## La₃Fe₄Si₄ in I4̄3m, #217
r2SCAN results
partial DOS of La 5d states at EF per eV and La atom: 0.46
partial DOS of La 4f states at EF per eV and La atom: 0.13
partial DOS of Fe 3d states at EF per eV and Fe atom: 1.71
partial DOS of Si 3p states at EF per eV and Si atom: 0.23

## TiCoAl in P63/mmc
r2SCAN results
partial DOS of Ti 3d states at EF per eV and Ti atom: 0.19
partial DOS of Co 3d states at EF per eV and Co atom: 0.12
partial DOS of Al 3p states at EF per eV and Al atom: 0.028